DFT results

Calculations on a random solid solution of Sc0.75Lu1.25O3 (space group No. 206) with DFT-r2SCAN yield a mixing energy of 14.1 meV/atom, an interaction parameter of 0.150 eV per shared site, a density of 7.60 g/cm³ and a volume above Vegard's law of 0.1 %.